DFT results

Compound; Symmetry; Theory; Hole mass in the heaviest direction [m_e]; Hole density of states mass [m_e]; Effective density of valence states at 300 K [per cm³]
CuHg2GaTe4; I-42m; HSE06 + SOC; 0.43; 0.22; 2.6e+18